DFT results

## ErZnAsO (P4/nmm), holes
HSE results
Seebeck coefficient at 900 K (doping 1e+18 per cm³): 724 μV/K
Seebeck coefficient at 900 K (doping 1e+19 per cm³): 525 μV/K
Seebeck coefficient at 900 K (doping 1e+20 per cm³): 327 μV/K
Seebeck coefficient at 900 K (doping 1e+21 per cm³): 134 μV/K

## AgAlSnSe4 (I-4), electron transport
r²SCAN+SOC results
Seebeck coefficient at 900 K (doping 1e+18 per cm³): -486 μV/K
Seebeck coefficient at 900 K (doping 1e+19 per cm³): -296 μV/K
Seebeck coefficient at 900 K (doping 1e+20 per cm³): -160 μV/K
Seebeck coefficient at 900 K (doping 1e+21 per cm³): -88 μV/K

## laitakarite (Bi4Se3) (R-3m), electrons
HSE06+SOC results
Seebeck coefficient at 900 K (doping 1e+18 per cm³): -74 μV/K
Seebeck coefficient at 900 K (doping 1e+19 per cm³): -75 μV/K
Seebeck coefficient at 900 K (doping 1e+20 per cm³): -83 μV/K
Seebeck coefficient at 900 K (doping 1e+21 per cm³): -61 μV/K

## LaBN2 (P-1), free holes
HSE06+SOC results
Seebeck coefficient at 900 K (doping 1e+18 per cm³): 791 μV/K
Seebeck coefficient at 900 K (doping 1e+19 per cm³): 593 μV/K
Seebeck coefficient at 900 K (doping 1e+20 per cm³): 395 μV/K
Seebeck coefficient at 900 K (doping 1e+21 per cm³): 204 μV/K

## ordered AgIn0.5Ga0.5TeSe (C2), electron transport
HSE06+SOC results
Seebeck coefficient at 900 K (doping 1e+18 per cm³): -356 μV/K
Seebeck coefficient at 900 K (doping 1e+19 per cm³): -176 μV/K
Seebeck coefficient at 900 K (doping 1e+20 per cm³): -67 μV/K

## Cd7ZnTe8 (F-43m), electrons
r²SCAN+SOC results
Seebeck coefficient at 900 K (doping 1e+18 per cm³): -346 μV/K
Seebeck coefficient at 900 K (doping 1e+19 per cm³): -168 μV/K

## ZrTe3 (P21/m), free holes
r²SCAN+SOC results
remark: The undoped crystal's own electrons and holes change the coefficient by 10 μV/K or more up to 10²¹ per cm³ at 300 K, up to 10²¹ at 600 K and up to 10²¹ at 900 K, and the second set's often at heavier doping and lower temperature too. Those values, of which some even have their sign reversed, hang on the overlap, and on giving electrons and holes the same relaxation time. r2SCAN can close a real gap. HSE06 gives these bands no gap
Seebeck coefficient at 900 K (doping 1e+18 per cm³): -46 μV/K
Seebeck coefficient at 900 K (doping 1e+19 per cm³): -46 μV/K
Seebeck coefficient at 900 K (doping 1e+20 per cm³): -48 μV/K
Seebeck coefficient at 900 K (doping 1e+21 per cm³): -60 μV/K

## AlSb (F-43m), electrons
r²SCAN+SOC results
Seebeck coefficient at 900 K (doping 1e+18 per cm³): -686 μV/K
Seebeck coefficient at 900 K (doping 1e+19 per cm³): -490 μV/K
Seebeck coefficient at 900 K (doping 1e+20 per cm³): -298 μV/K
Seebeck coefficient at 900 K (doping 1e+21 per cm³): -143 μV/K